Computed values

Q: What does r²SCAN give for scheelite-type scandium vanadate?
A: The volume of the unit cell (Z = 4) is 249.8 Å³.

Q: What does r²SCAN give for Ca<sub>4</sub>As<sub>2</sub>HBr in R-3m?
A: The unit cell volume (hexagonal axes, Z = 3) is 614.1 Å³.

Task: estimate the r²SCAN result for FeScP in Pnma.
Answer: cell volume (12 atoms) 173.4 Å³

Q: What does r²SCAN give for ZnMg<sub>3</sub>SeTe<sub>3</sub> in Cm?
A: The volume of the unit cell is 489.0 Å³, the number of formula units Z is 2 and the volume per atom is 30.56 Å³.